Simulation summary

When Sr8ZnBi5 (I-4) is calculated with DFT-LDA, the density of states within about 0.4 eV of the Fermi level is 0.416 states/eV per atom.
When Zn6AuPdIr4 (#139) (+1% strain applied along the [001] axis) is calculated with HSE, the density of states within about 0.4 eV of the Fermi level is 0.281 states/eV per atom, the energy relative to the unstrained cell is 0.683 meV/atom and the uniaxial stress, positive in tension is 1.456 GPa.
When a neutral vacancy on the gallium sublattice in Ga4Cu3La (#123) (32 atoms per supercell) is calculated with HSEsol, the density of states within about 0.4 eV of the Fermi level is 0.372 states/eV per atom.
We ran HSE on a neutral vacancy on the phosphorus sublattice (4-fold site) in CuNi4Y2P3 (#115) (40 atoms per supercell) and found that its density of states within about 0.4 eV of the Fermi level is 0.369 states/eV per atom.